Computed values

KRbH₂ (P4/mmm, tetragonal) by PET-OMAD-S (machine-learned potential) => unit-cell volume 96.66 Å³, number of formula units Z 1